Simulation summary

We ran DFT-r2SCAN on Sc3InS6 (space group R3) and found that its single-axis rms displacement u_rms (Sc, 298 K) is 0.091 angstrom, its single-axis rms displacement u_rms (In, 298 K) is 0.098 angstrom and its single-axis rms displacement u_rms (S, 298 K) is 0.093 angstrom.
We ran r2SCAN+rVV10 on Bi4Ca3 (space group Cmcm, #63) and found that its mean imaginary dielectric constant ε₂ due to interband transitions at wavelengths of 800 to 2500 nm is 21.